First-principles data

ZnGa2SeS3 (P1), at 300 K by r²SCAN => median phonon MFP for thermal transport 150 nm, κ-weighted median phonon speed 2.7 km s⁻¹, median relaxation time τ of the heat carriers 52 ps
HfTaO3N (P21), at 300 K by r²SCAN => median phonon MFP for thermal transport 54 nm, κ-weighted median phonon speed 3.0 km s⁻¹, median relaxation time τ of the heat carriers 15 ps
Mg2Se3O8 (C2/c), at 300 K by r²SCAN => median phonon MFP for thermal transport 11 nm, κ-weighted median phonon speed 2.5 km s⁻¹, median relaxation time τ of the heat carriers 4.2 ps
CuNi2IrO6 (R3), at 600 K by r2SCAN+U => median phonon MFP for thermal transport 19 nm, κ-weighted median phonon speed 3.1 km s⁻¹, median relaxation time τ of the heat carriers 5.7 ps
VSiF6 (R-3), at 600 K by r2SCAN+U => median phonon MFP for thermal transport 14 nm, κ-weighted median phonon speed 3.5 km s⁻¹, median relaxation time τ of the heat carriers 3.7 ps
GdBiO4 (C2/c), at 300 K by r²SCAN => median phonon MFP for thermal transport 27 nm, κ-weighted median phonon speed 2.4 km s⁻¹, median relaxation time τ of the heat carriers 10 ps
Li7UO6 (R3), at 300 K by r2SCAN+U => median phonon MFP for thermal transport 36 nm, κ-weighted median phonon speed 3.2 km s⁻¹, median relaxation time τ of the heat carriers 10 ps
AgZn2GaTe4 (I-42m), at 300 K by r2SCAN+rVV10 => median phonon MFP for thermal transport 140 nm, κ-weighted median phonon speed 1.8 km s⁻¹, median relaxation time τ of the heat carriers 63 ps
MgIn2O4 (Imma), at 600 K by r²SCAN => median phonon MFP for thermal transport 68 nm, κ-weighted median phonon speed 3.3 km s⁻¹, median relaxation time τ of the heat carriers 18 ps
K4Al3Si3O12 (P-43n), at 300 K by r²SCAN => median phonon MFP for thermal transport 17 nm, κ-weighted median phonon speed 3.3 km s⁻¹, median relaxation time τ of the heat carriers 5.7 ps
sulvanite-type Cu3TaSe4 (P-43m), at 300 K by r²SCAN => median phonon MFP for thermal transport 150 nm, κ-weighted median phonon speed 1.8 km s⁻¹, median relaxation time τ of the heat carriers 75 ps
CaAg2O4 (I41/a), at 300 K by r²SCAN => median phonon MFP for thermal transport 51 nm, κ-weighted median phonon speed 2.9 km s⁻¹, median relaxation time τ of the heat carriers 17 ps
CaCoN (P42/mmc), at 300 K by r²SCAN => median phonon MFP for thermal transport 26 nm, κ-weighted median phonon speed 3.8 km s⁻¹, median relaxation time τ of the heat carriers 7.3 ps
NbCoSn half-Heusler, at 300 K by r²SCAN => median phonon MFP for thermal transport 57 nm, κ-weighted median phonon speed 3.0 km s⁻¹, median relaxation time τ of the heat carriers 14 ps
CaCuMg30O32 (P4/mmm), at 300 K by r²SCAN => median phonon MFP for thermal transport 250 nm, κ-weighted median phonon speed 6.1 km s⁻¹, median relaxation time τ of the heat carriers 43 ps
MgInGaS4 (I-4), at 300 K by r²SCAN => median phonon MFP for thermal transport 93 nm, κ-weighted median phonon speed 2.3 km s⁻¹, median relaxation time τ of the heat carriers 36 ps